With LDA, we obtain for V3Cu [Cmmm] (at 20 GPa) an electronic density of states near the Fermi level (within about 0.2 eV) of 0.796 states/eV per atom and a mean carrier speed at the Fermi energy of 3.690 10⁵ m/s.

Calculations on NiGe [I41/amd, No. 141] with HISS yield an electronic density of states near the Fermi level (within about 0.2 eV) of 0.416 states/eV per atom and a mean carrier speed at the Fermi energy of 6.509 10⁵ m/s.